According to rev-vdW-DF2, hexagonal LuSeF (P-6m2, hexagonal) has a cell volume (3 atoms) of 51.99 Å³.